AgTaF6 (space group R-3) by DFT-r2SCAN → ab-plane hole mass 7.8 m_0, hole effective mass along the c axis 5.7 m_0
TbBiBr6 (space group C2) by r2SCAN+rVV10 → effective mass of holes at 3° to the bc-plane normal 1.3 m_0, hole effective mass at 3 degrees from the crystallographic c direction 2.4 m_0, hole effective mass along the b axis 3.0 m_0
BaAg2CuV2O8 (space group P-1) by DFT-r2SCAN → effective mass of holes at 5° to the bc-plane normal 7.8 m_0, hole effective mass mh* at 2° from [010] 24 m_0